First-principles data

Calculations on CoAsO4 (space group P2/m) with vdW-DF2 yield an energy of formation of -1.04 eV per atom.
Calculations on Cr3H9S2O15 (space group P1) with r2SCAN+U+rVV10 yield an energy of formation of -1.58 eV per atom.